First-principles data

We ran r2SCAN+rVV10, for the best-conducting or the mean polarisation on Nb5Se4 (I4/m, tetragonal) and found that its energy of the lowest-lying plasmon mode for the most conducting or the mean polarization is 22.02 eV. We ran r2SCAN, for the best-conducting or the mean polarisation on PdTe4Y5 (R-3m, rhombohedral) (remark: above a zero of ε1 at 2.05 eV that is too damped to count) and found that its energy of the lowest-lying plasmon mode for the most conducting or the mean polarization is 15.48 eV. When Ca8PSr (P-3m1, trigonal) (wavelength: 532, thickness: 10) is calculated with PBEsol, for the best-conducting or the mean polarisation, the energy of the lowest-lying plasmon mode for the most conducting or the mean polarization is 3.51 eV. When Al2Ga2La (I4/mmm, tetragonal) (wavelength: 633, thickness: 10) is calculated with r2SCAN, for the best-conducting or the mean polarisation, the energy of the lowest-lying plasmon mode for the most conducting or the mean polarization is 13.70 eV. We ran r2SCAN, for the best-conducting or the mean polarisation on Mg2PdZn (Fm-3m) and found that its energy of the lowest-lying plasmon mode for the most conducting or the mean polarization is 11.85 eV. When Bi4Hg3Na2Pb (P4/mmm, tetragonal) is calculated with r2SCAN, for the best-conducting or the mean polarisation, the energy of the lowest-lying plasmon mode for the most conducting or the mean polarization is 11.22 eV. We ran r2SCAN, for the best-conducting or the mean polarisation on LiMgCdIn (I4/mmm) and found that its energy of the lowest-lying plasmon mode for the most conducting or the mean polarization is 10.85 eV. We ran r2SCAN, for the best-conducting or the mean polarisation on Au2In2Li3Mg (P-4m2, tetragonal) and found that its energy of the lowest-lying plasmon mode for the most conducting or the mean polarization is 2.47 eV. When AuNa3 (Cmme, orthorhombic) (wavelength: 633, thickness: 10) is calculated with PBEsol, for the best-conducting or the mean polarisation, the energy of the lowest-lying plasmon mode for the most conducting or the mean polarization is 7.15 eV. We ran r2SCAN, for the best-conducting or the mean polarisation on PtSrZr (F-43m, cubic) and found that its energy of the lowest-lying plasmon mode for the most conducting or the mean polarization is 3.21 eV. We ran r2SCAN, for the best-conducting or the mean polarisation on B3Be3LuZr2 (P-6m2, hexagonal) and found that its energy of the lowest-lying plasmon mode for the most conducting or the mean polarization is 18.73 eV. When Cu4Te4Tl (C2/m, monoclinic) is calculated with r2SCAN+rVV10, for the best-conducting or the mean polarisation, the energy of the lowest-lying plasmon mode for the most conducting or the mean polarization is 1.94 eV. We ran r2SCAN+rVV10, for the best-conducting or the mean polarisation on Ni2Sb2Sr (I4/mmm, tetragonal) and found that its energy of the lowest-lying plasmon mode for the most conducting or the mean polarization is 2.47 eV. We ran r2SCAN, for the best-conducting or the mean polarisation on KNb2O5 (Cmmm) and found that its energy of the lowest-lying plasmon mode for the most conducting or the mean polarization is 1.97 eV. When Nb5N7 (C2/m) is calculated with r2SCAN, for the best-conducting or the mean polarisation, the energy of the lowest-lying plasmon mode for the most conducting or the mean polarization is 14.98 eV. When CuMg2 (Fddd, orthorhombic) is calculated with r2SCAN+rVV10, for the best-conducting or the mean polarisation, the energy of the lowest-lying plasmon mode for the most conducting or the mean polarization is 11.36 eV. We ran r2SCAN, for the best-conducting or the mean polarisation on BaNb2O6Sr (P4/mmm, tetragonal) and found that its energy of the lowest-lying plasmon mode for the most conducting or the mean polarization is 2.19 eV. When CaPtN (Pmmm) is calculated with r2SCAN+rVV10, for the best-conducting or the mean polarisation (remark: above a zero of ε1 at 3.63 eV that is too damped to count), the energy of the lowest-lying plasmon mode for the most conducting or the mean polarization is 14.67 eV. When ZnC2 (P-6m2) is calculated with r2SCAN+rVV10, for the best-conducting or the mean polarisation, the energy of the lowest-lying plasmon mode for the most conducting or the mean polarization is 8.08 eV. We ran PBEsol, for the best-conducting or the mean polarisation on MgZnAl2 (Cmcm) (wavelength: 532, thickness: 10) and found that its energy of the lowest-lying plasmon mode for the most conducting or the mean polarization is 13.46 eV. We ran PBEsol, for the best-conducting or the mean polarisation on GaMgZn (P63mc, hexagonal) (wavelength: 300, thickness: 10) (remark: above a zero of ε1 at 2.89 eV that is too damped to count) and found that its energy of the lowest-lying plasmon mode for the most conducting or the mean polarization is 12.62 eV. We ran r2SCAN, for the best-conducting or the mean polarisation on HfPdSb (Pnma, orthorhombic) and found that its energy of the lowest-lying plasmon mode for the most conducting or the mean polarization is 17.78 eV. We ran r2SCAN, for the best-conducting or the mean polarisation on CRu3Th (Pm-3m, cubic) and found that its energy of the lowest-lying plasmon mode for the most conducting or the mean polarization is 12.79 eV. We ran r2SCAN, for the best-conducting or the mean polarisation on LiZn2 (Fd-3m, cubic) and found that its energy of the lowest-lying plasmon mode for the most conducting or the mean polarization is 11.82 eV.